{"compound": "orthorhombic NaEuAsS₄", "space_group": "Ama2, no. 40", "system": "(1 1 0) surface plane, S termination above S and S", "method": "r²SCAN", "theoretical Eg(surface) [eV]": 0.20}
{"compound": "orthorhombic AgPS", "space_group": "Pnma, no. 62", "system": "(0 1 0) surface plane, AgPS termination above AgPS", "method": "r²SCAN", "theoretical Eg(surface) [eV]": 0.00}
{"compound": "gamma-SeO₂", "space_group": "Pmc2₁, no. 26", "system": "(0 1 0) surface plane, O termination above SeO (out of SeO₃), 2 O (out of SeO₃), Se, O, Se, 2 O and SeO", "method": "r²SCAN+rVV10", "theoretical Eg(surface) [eV]": 3.19}
{"compound": "ZnScCrS4", "space_group": "Imma", "system": "(110) surface, ending in half a plane of Zn over S", "method": "r²SCAN", "theoretical Eg(surface) [eV]": 1.15}
{"compound": "monoclinic C₁₀H₁₂CuN₄O₄", "space_group": "P2₁/c, no. 14", "system": "(0 1 0) surface plane, H termination above C, H, C, H, C and N", "method": "r²SCAN+rVV10", "theoretical Eg(surface) [eV]": 1.89}
{"compound": "monoclinic InSe₂", "space_group": "C2/m, no. 12", "system": "(0 0 1) surface plane, Se termination above In", "method": "r²SCAN+rVV10", "theoretical Eg(surface) [eV]": 0.49}
{"compound": "orthorhombic BaLa₂Te₄", "space_group": "Cmcm, no. 63", "system": "(1 0 0) surface plane, BaLa₂Te₄ termination above BaLa₂Te₄", "method": "r²SCAN+rVV10", "theoretical Eg(surface) [eV]": 0.91}
{"compound": "ScInS2", "space_group": "R-3m", "system": "(10-110) surface, ending in S over ScIn", "method": "r²SCAN", "theoretical Eg(surface) [eV]": 0.62}
{"compound": "tetragonal CuMg₂InS₄", "space_group": "I4̄2m, no. 121", "system": "(1 0 1) surface plane, a half-occupied layer of Cu termination above S", "method": "r²SCAN", "theoretical Eg(surface) [eV]": 1.53}
{"compound": "monoclinic LuWO₄", "space_group": "P2/c, no. 13", "system": "(0 1 0) surface plane, 2 O termination above Lu", "method": "r²SCAN+U", "theoretical Eg(surface) [eV]": 1.00}
{"compound": "MgHfN2", "space_group": "I41/amd", "system": "(100) surface, ending in MgHfN2 over MgHfN2", "method": "r²SCAN", "theoretical Eg(surface) [eV]": 1.19}